First-principles data

[DFT-PBEsol] tetragonal Cu1 Li1 Mg1 S4 Sn1 (space group I-4, no. 82), +3% (001) biaxial strain, out-of-plane dimension fixed: lowest optical phonon at the zone centre (negative if imaginary) = 84.01 cm⁻¹
[DFT-PBEsol] trigonal Eu1 In1 La1 Zn3 (space group P3m1, no. 156): lowest optical phonon at the zone centre (negative if imaginary) = 38.71 cm⁻¹
[GFN1-xTB (tight binding)] Ge3Si7 (space group R3m): lowest optical phonon at the zone centre (negative if imaginary) = 51.82 cm⁻¹
[DFT-PBEsol] BeZn4SeTe4 (space group Imm2), +1.5% biaxial strain in the (001) plane, other dimensions held: lowest optical phonon at the zone centre (negative if imaginary) = 46.92 cm⁻¹, mean electronic relative permittivity = 8.541, long-wavelength refractive index (mean over directions) = 2.922